monoclinic BeN4Si2Zn (space group #7), (210) slab; r²SCAN+rVV10; surface energy: 2.53 J/m2